Calculations on Cr2Ta2O11 (R-3m) with r²SCAN+rVV10 yield an electron effective mass m* of 1.50 mₑ.
With r²SCAN, we obtain for ordered Ga0.5Al0.5Sb (R3m) (temperature: 300, carriers: holes, doping: 19) a p-type power factor anisotropy at 300 K (AMSET, best-axis peak over worst-axis value at the same doping) of 1.1, a p-type zT_max at 300 K for an assumed κ_lat of 0.68, a hole deformation potential of 3.0 eV and a clamped-ion permittivity ε_∞ used for AMSET transport calculations of 12.5.
With r²SCAN+rVV10, we obtain for Ca3MgTe4 (P4/mmm) a mean net atomic charge of Ca from Bader analysis of 1.47 e, a mean net atomic charge of Mg from Bader analysis of 1.64 e and a mean net atomic charge of Te from Bader analysis of -1.51 e.
Calculations on ZnBe3Te4 (P-43m) (at T = 300 K) with r²SCAN yield a median heat-carrier MFP of 140 nm, a median v_g (heat carriers) of 2.2 km s⁻¹ and a median lifetime of heat-carrying phonons of 52 ps.